Calculated properties

Crystal; Space group; System; Method; Remark; Result
Ba2CoZnO2S2; P3m1, trigonal; +2.4% biaxial strain in the (0001) plane; DFT-PBEsol; -; "harmonic mean of the directional hole effective masses 1.448 mₑ; maximum site-projected spin moment 2.324 μB; elastic strain energy 7.519 meV/atom; average in-plane normal stress (+ tensile, − compressive) 2.519 GPa"
ordered Al2Sn0.5Si0.5S; I-4, tetragonal; -; DFT-PBEsol; -; "harmonic mean of the directional hole effective masses 0.368 mₑ; isotropic shear modulus μ (Hill approximation) 28.68 GPa; E_Hill 74.48 GPa; elastic constant C11 84.25 GPa; elastic constant C12 53.07 GPa"
CaZrHf2O7; C2; -; DFT-r2SCAN; doubtful; harmonic mean of the directional hole effective masses 2.419 mₑ
C6H6S6; P21/c, monoclinic; at 4.5 GPa; HISS; doubtful; harmonic mean of the directional hole effective masses 1.954 mₑ
C20H16Br2; P-1, triclinic; at 3 GPa; r²SCAN+D3(BJ); doubtful; harmonic mean of the directional hole effective masses 2.469 mₑ
K2Mg3PbP4; C222, orthorhombic; -; DFT-r2SCAN; doubtful; harmonic mean of the directional hole effective masses 0.688 mₑ
TlZrS2Cl; P21/m; -; BEEF-vdW; doubtful; harmonic mean of the directional hole effective masses 0.872 mₑ
CsSe3; P-1; +1.6% uniaxial strain along [001]; DFT-PBEsol; -; harmonic mean of the directional hole effective masses 1.839 mₑ